| crystal | space group | method | remark | result |
|---|---|---|---|---|
| PdRu2O5 | Pmn21 | DFT (r2SCAN) | - | conventional cell volume (Z = 2) 174.1 Å³ |
| orthorhombic Ta₄Al | Fmmm | PET-OMat-S (machine-learned potential) | - | conventional cell volume (20 atoms) 355.9 Å³ |
| tetragonal AgPaF₆ | P4₂/m | DFT (r2SCAN) | - | conventional cell volume (Z = 2) 237.8 Å³; volume per atom 14.86 Å³ |
| tetragonal ZrAgGa₂ | P4/mmm | rev-vdW-DF2 | - | conventional cell volume 70.13 Å³; number of atoms in the cell 4; volume per atom 17.53 Å³ |
| tetragonal Ba₂BiScO₅ | I4mm | r2SCAN+rVV10 | - | conventional cell volume 297.0 Å³; number of atoms in the cell 18 |
| monoclinic SbOF (antimony(III) oxide fluoride) | P2₁/m | r2SCAN+rVV10 | - | conventional cell volume 101.4 Å³; number of formula units Z 2 |
| monoclinic Zn₄SeTe₂S | Cm | Stillinger-Weber (force field) | - | conventional cell volume 398.7 Å³; number of atoms in the cell 16 |
| Ba2CaOsO6 | Fm-3m | DFT-PBEsol | not the ground state | conventional cell volume (Z = 4) 576.3 Å³ |
| orthorhombic NaMnVO₄ | Cmcm | r2SCAN+U | - | conventional cell volume (28 atoms) 369.3 Å³ |
| monoclinic BiSb₃SeTe₅ | Cm | rVV10 | - | conventional cell volume (20 atoms) 674.5 Å³ |
| monoclinic BP₃N₆ | C2 | DFT (r2SCAN) | - | conventional cell volume (20 atoms) 193.0 Å³ |
| tetragonal ScHfGa | P4/nmm | DFT (r2SCAN) | - | conventional cell volume (6 atoms) 125.7 Å³ |
| orthorhombic InGaNAs | Pmm2 | MACE-MPA-0 (machine-learned potential) | doubtful: it relaxed to a cell whose proportions differ from the given one's by over 8% | conventional cell volume 230.4 Å³; number of atoms in the cell 12 |
| zinc-blende GaAs | F-43m | PET-MAD-S 1.6 (machine-learned potential) | - | conventional cell volume 182.6 Å³; number of atoms in the cell 8 |
| rhombohedral Mg₂Cd₃STe₄ | R3m | hybrid DFT (HSE06) | - | conventional cell volume (hexagonal axes) 972.9 Å³; number of atoms in the cell 30 |
| tetragonal Ti₅Pt₃ | P4/mmm | PET-OMat-S (machine-learned potential) | - | conventional cell volume 128.3 Å³; number of atoms in the cell 8 |
| tetragonal TiZrO₄ | P4/nbm | DFT-PBEsol | - | conventional cell volume 124.5 Å³; number of formula units Z 2 |
| tetragonal Hf₂MnAu | P4/mmm | PET-OMat-S (machine-learned potential) | - | conventional cell volume 70.76 Å³; number of atoms in the cell 4 |
| TiGe2 | Immm | PET-OMAD-S (machine-learned potential) | - | conventional cell volume 93.87 Å³; number of formula units Z 2 |
| hexagonal Zr₃Co₂Au₃ | P6̄2m | DFT (r2SCAN) | - | conventional cell volume (Z = 1) 138.4 Å³; volume per atom 17.30 Å³ |
| orthorhombic Pd₂HfGe | Cmcm | DFT (r2SCAN) | - | conventional cell volume (16 atoms) 263.5 Å³; volume per atom 16.47 Å³ |
| orthorhombic Sr₃Sn₅ | Cmcm | DFT-PBE | - | conventional cell volume (Z = 4) 1028 Å³; volume per atom 32.11 Å³ |
| tetragonal NbPt₈ | I4/mmm | DFT (r2SCAN) | - | conventional cell volume 277.7 Å³; number of formula units Z 2 |
| rhombohedral Si₅C₂Ge₃ | R3m | DFT-PBEsol | - | conventional cell volume (hexagonal axes) 490.7 Å³; number of formula units Z 3; volume per atom 16.36 Å³ |
| tetragonal Pb₂ZrTiO₆ (lead zirconate titanate 50/50) | P4mm | DFT-PBEsol | - | conventional cell volume 134.2 Å³; number of atoms in the cell 10 |
| monoclinic H₂CdO₂ | Cm | PET-OMAD-S (machine-learned potential) | - | conventional cell volume (Z = 4) 195.8 Å³ |
| rhombohedral Sr₂La₂O₅ | R3̄m | r2SCAN+rVV10 | - | conventional cell volume (hexagonal axes, 54 atoms) 907.7 Å³ |
| thiospinel CuIr2S4 | Fd-3m | DFT (r2SCAN) | - | conventional cell volume (56 atoms) 957.0 Å³ |
| tetragonal Sc₄FeIn₃ | P4/mmm | DFT (r2SCAN) | - | conventional cell volume 167.5 Å³; number of formula units Z 1 |
| GdCu2Ge2 | I4/mmm | DFT-PBEsol | - | conventional cell volume 165.2 Å³; number of atoms in the cell 10 |
| trigonal V₂W₃CN₄ | P3m1 | DFT (r2SCAN) | - | conventional cell volume 96.12 Å³; number of formula units Z 1; volume per atom 9.612 Å³ |
| monoclinic C₄H₆NO₅Rh | P2₁/c | r2SCAN+rVV10 | - | conventional cell volume 683.4 Å³; number of atoms in the cell 68 |